Computed values

In experiments on InCl (P213), the standard entropy is 22.7 cal/(mol K) (298 K). Within r2SCAN+rVV10, harmonic, tetragonal InCl in I-42m is found to have a ratio of the lowest phonon gap's upper edge to its lower (1 if there is no gap) by r2SCAN of 1, a zero-point energy by r2SCAN of 16.0 meV per atom and a vibrational entropy at 298 K by r2SCAN of 103.2 J/(mol K).

Within PET-MAD, harmonic, on a structure that the potential relaxed and DFT didn't, monoclinic Ge2WO5 in Cc is found to have a ratio of the lowest phonon gap's upper edge to its lower (1 if there is no gap) by a learned potential of 1.04, a zero-point energy by a learned potential of 62.9 meV per atom and a vibrational entropy at 298 K by a learned potential of 176.0 J/(mol K).